Computed values

Na2RaSiS4 (space group I-42m) by DFT-r2SCAN => density ρ 3.494 g cm⁻³, average nearest-neighbour interatomic distance 2.442 Å, lattice constant a 7.076 Å, lattice parameter c 8.130 Å, mean distance between the sodium site and the 4 closest atoms 2.737 Å
CrRu5 (space group Cm) by DFT-r2SCAN => incompressibility 281 GPa